Calculated properties

HSE06 gives rhombohedral Sr₂AsI (R3̄m, rhombohedral) a calculated band gap Eg of 2.1 eV.
HSE12+SOC gives cubic Na₃TeF (Pm3̄m, cubic) (biaxially strained by -0.8% in the (001) plane) a V/N of 20 Å3/atom.
HSE06 predicts that In vacancy in InGa2As3 (Cc) has a (1+/3-) thermodynamic transition level above the valence band edge of 0.71 eV and a (1+/3-) thermodynamic transition level below the conduction band edge of 0.30 eV.
r2SCAN+rVV10 gives rhombohedral MoSe₇F₄₈(011̄5) surface (R3̄, rhombohedral) a surface energy σ of 0.1 J/m².
r2SCAN predicts that trigonal Cs₃SrCd₂F₉ (P3̄m1, trigonal) has an average Cs Bader charge of 0.91 e, an average Sr Bader charge of 1.69 e, an average Cd Bader charge of 1.49 e and an average F Bader charge of -0.82 e.
r2SCAN+U predicts that BiFe(SeO3)3 (P212121) has an elastic stiffness constant C44 of 15.5 GPa, an elastic stiffness constant C55 of 36.2 GPa and an elastic stiffness constant C66 of 41.5 GPa.
HSE06 gives orthorhombic TaNb₃O₈F₄ (Pmm2, orthorhombic) a calculated band gap Eg of 3.5 eV.
r2SCAN+rVV10 gives orthorhombic CsHgSbTe₃ (Cmc2₁, orthorhombic) an average Cs Bader charge of 0.77 e, an average Hg Bader charge of 0.08 e, an average Sb Bader charge of 0.69 e and an average Te Bader charge of -0.52 e.
r2SCAN gives tetragonal NaMg₄(AsO₄)₃ (I4̄2d, tetragonal) a Frohlich constant for electrons of 1.98, a binding energy of the electron polaron of 143 meV, a polaronic electron mass of 0.63 m₀ and an average LO phonon energy of 70 meV.
r2SCAN predicts that trigonal HfTi₂C₃ (P3̄m1, trigonal) has an unsigned quadrupole coupling constant (QCC) of Ti of 1.01 MHz and a highest Ti NQR frequency of 0.216 MHz.
r2SCAN+rVV10 predicts that orthorhombic CsF·2H₂O (Pmc2₁, orthorhombic) has an enthalpy of formation of -1.5 eV atom⁻¹.
r2SCAN predicts that Pt migration by the interstitial mechanism in CdTe (F-43m) (zinc-blende, charge 0) has a migration energy (Em) for three-dimensional transport of 0.51 eV.